formula, symmetry, system, method, remark, surface energy σ [J m⁻²], measured
YSb₁₅Br₄₈(20-1) surface, Cm, -, r2SCAN+rVV10, -, 0.14, -
Pd₂SrAs₂(100) surface, P4/nmm, -, r²SCAN, -, 0.77, -
BeIrB₃(100) surface, Pmn2₁, -, PBEsol, -, 2.52, -
CaF2, Fm-3m, "(311) surface, 21.2 Å film", SevenNet-0+D3(BJ) (machine-learned potential), -, 1.15, "CaF2 (fluorite, Fm-3m): surface energy 0.45 J/m² (controlled cleavage)"
Sc3Co8Sn, P3m1, (10-13) surface, r²SCAN, -, 1.91, -
MgLiKSbP(001) surface, P4/nmm, -, r2SCAN+rVV10, -, 0.54, -
Ni2AuSn2Sb2, R-3m, "(10-11) surface, 11.0 Å film", SG4, doubtful: it includes the strain energy of another functional's geometry, 0.77, -
RbPO₃(01-12) surface, R3m, -, r²SCAN, may be polar, 0.19, -